{"formula": "Li4RhH5", "sg": "I4/mmm", "case": "electrons", "xc": "r²SCAN + SOC", "remark": "The undoped crystal's own electrons and holes change the coefficient by 10 μV/K or more up to 10²¹ per cm³ at 300 K, up to 10²¹ at 600 K and up to 10²¹ at 900 K, and the second set's often at heavier doping and lower temperature too. Those values hang on the overlap, and on giving electrons and holes the same relaxation time. r2SCAN can close a real gap", "thermoelectric power at 900 K and a carrier density of 1e+18 cm⁻³ [μV/K]": -2, "thermoelectric power at 900 K and a carrier density of 1e+19 cm⁻³ [μV/K]": -2, "thermoelectric power at 900 K and a carrier density of 1e+20 cm⁻³ [μV/K]": -2, "thermoelectric power at 900 K and a carrier density of 1e+21 cm⁻³ [μV/K]": -1}